Simulation summary

r2SCAN meta-GGA predicts that the (100) surface of F6KScTl2 (Fm-3m) has a surface energy γ of 0.2 J/m². r²SCAN+rVV10 gives the (310) surface of Au4F5Na (I4/m) (remark: perhaps lowered by a distortion) a surface energy γ of 0.3 J/m². r2SCAN meta-GGA predicts that the (0001) surface of Ga4LaSr (P6/mmm) has a surface energy γ of 1.1 J/m². r2SCAN meta-GGA gives the (11-20) surface of Ba4GeSi (R-3m) (8.3 Å thick) a surface energy γ of 0.5 J/m².